DFT results

| Crystal | Symmetry | System | Functional | Remark | Result |
|---|---|---|---|---|---|
| Sc3S4 | I-43d | - | r2SCAN meta-GGA | - | atomic volume 18 Å³ per atom |
| tetragonal Cu2P4Sr | I4/mmm, tetragonal | - | r2SCAN meta-GGA | - | atomic volume 18 Å³ per atom |
| LaIr2Zn4 | P42/mnm | - | r2SCAN meta-GGA | - | formation energy per atom -0.5 eV/atom |
| monoclinic LuO6Y3 | C2, monoclinic | point defect Lu_i | r2SCAN with HSE06 band edges | further charges may be stable | PL band width W(300 K) for hole capture by the +2 state 0.58 eV |
| monoclinic Cl3Ti | C2/c, monoclinic | (001) face, top layer 3 Cl, then 2 Ti, pattern: 1 of 2 that end so, from the bulk band edges | r2SCAN+U+rVV10 | - | surface ionization potential (IP) 6.6 eV |
| triclinic Ir4PtRh7 | P-1, triclinic | - | r2SCAN meta-GGA | - | Rh 4d PDOS at EF (states/eV/Rh atom) 1.13; Ir 5d PDOS at EF (states/eV/Ir atom) 0.93; Pt 5d PDOS at EF (states/eV/Pt atom) 0.73 |
| tetragonal Ga2N4ZnZr | I-42m, tetragonal | - | r2SCAN meta-GGA | - | formation energy per atom -0.8 eV/atom |
| tetragonal Ag6GeO8S | I41/amd, tetragonal | - | r2SCAN meta-GGA | - | lattice vibrational free energy at 50 K 60 meV/atom; lattice vibrational free energy at 100 K 55 meV/atom; lattice vibrational free energy at 200 K 38 meV/atom; lattice vibrational free energy at 298 K 13 meV/atom; lattice vibrational free energy at 600 K -101 meV/atom; lattice vibrational free energy at 1000 K -308 meV/atom |
| Bi12GaO20 | I23 | - | r2SCAN meta-GGA | - | DOS at the Fermi level 0.38 per eV per atom |
| LuSbI6 | C2 | sheet, 3 layers | HSE06+D3 | - | cleavage energy Ecl 0.1 J m-2 |
| monoclinic Au2MgO4Pt | P2/m, monoclinic | - | r2SCAN meta-GGA | - | high-frequency dielectric constant 10.6; ionic dielectric constant 2.32; refractive index (RI) 3.26; optical birefringence 0.553; normal-incidence reflectance below the band gap 0.281; electronic polarisability 18.6 Å³ per formula unit |
| trigonal Nb2Ti | P-3m1, trigonal | - | r2SCAN+rVV10 | - | crystal density 7.34 g/cm^3; decomposition energy ΔEd (compound minus competing phases) 32 meV/atom; crystal binding energy relative to isolated atoms 6.12 eV/atom; D(EF) 1.33 per eV per atom |
| orthorhombic Al4CO4 | Cmc21, orthorhombic | point defect C_i | r2SCAN with HSE06 band edges | - | E_ZPL (hole capture, initial charge 0) 2.88 eV; Franck-Condon shift dFC for capture of a hole by a center of charge 0 1.21 eV; avg. phonon energy (h⁺ capture at q = 0) 100 meV; lower-bound Huang-Rhys factor for capture of a hole by the defect with charge 0 12.1; classical hole capture barrier (q = 0) 0.58 eV; PL peak position for radiative hole capture by the 0 charge state 1.67 eV |
| tetragonal Si2W | - | - | Boltzmann transport at a constant relaxation time (r2SCAN's bands fitted to HSE06's, with spin-orbit coupling) | - | intrinsic (undoped) thermoelectric power at 600 K 0.0 μV K⁻¹; transport effective mass of electrons for n = 10²⁰ cm⁻³ at 600 K 0.34 m₀; Seebeck coefficient at 600 K and an electron concentration of 10²⁰ cm⁻³ in the constant relaxation time approximation 0.0 μV K⁻¹; p-type conductivity mass at 600 K and a doping level of 10²⁰ cm⁻³ 0.29 m₀; CRTA Seebeck coefficient α at a p-type carrier density of 10²⁰ cm⁻³ and 600 K 0.0 μV K⁻¹; Fermi surface complexity factor at 600 K for an electron concentration of 10²⁰ cm⁻³ 1.0 |
| monoclinic AsCuO4 | C2/m, monoclinic | point defect F_O, 4i site, fractional coordinates 0.15, 0, 0.59, in equilibrium with the competing phases the host would decompose into | r2SCAN+rVV10 with HSE06 band edges | further charges may be stable | defect formation energy at mid-gap -0.15 eV |
| hexagonal Zr5Ge3(0001)/tetragonal MoSi2(110) interface | - | - | r2SCAN+rVV10 | - | work of separation (WoS) 3.21 J m-2; shortest nearest-neighbour distance across the interface 2.35 Å; Φ(film) − Φ(substrate) -1.32 eV |
| tetragonal O4SnTi | I41md, tetragonal | - | DFT (PBEsol) | - | largest normal-mode wavenumber at the simulation cell's Brillouin-zone center 755.8 cm^-1; ΔH_mix relative to SnO2 (P42/mnm) and TiO2 (P42/mnm) 44.77 meV/atom |
| Fe13Si3 | Pm-3m | - | DFT-LDA | - | DOS within ~0.4 eV of EF 1.024 states/eV per atom; spin polarization around the Fermi energy 22.47 %; maximum local spin moment 2.313 μB |
| BaDyFe2O5 | Pmma | - | r2SCAN+U | - | separation of the two highest valence bands in the VBM spin channel 0.00 eV |
| Ca3AlSb3 | Pnma | at 300 K | r2SCAN+rVV10 | - | phonon frequency below which 50% of the heat is carried for a grain size of 100 nm 49 cm^-1; phonon frequency below which 90% of the heat is carried for a grain size of 100 nm 98 cm^-1 |
| hexagonal H3NNaO3P | P63, hexagonal | point defect Na_i, host decomposition products as atomic reservoirs | r2SCAN with HSE06 band edges | further charges may be stable | E_f(q = +1, EF = E_VBM) -1.76 eV |
| hexagonal MgThZn | P-62m, hexagonal | - | r2SCAN meta-GGA | - | hyperbolic bandwidth 0.00 eV; mean ε2 over 800–2500 nm (interband only, no Drude term) 62 |
| Sr6HfO8 | Fm-3m | (100) surface, ending in O over Sr4O2, from the bulk band edges | HSE06 hybrid DFT | - | surface ionization potential (IP) 4.8 eV |
| trigonal Pd12Sc3Ti | P-3m1, trigonal | - | HSE06 hybrid DFT | - | calculated band gap 0.0 eV |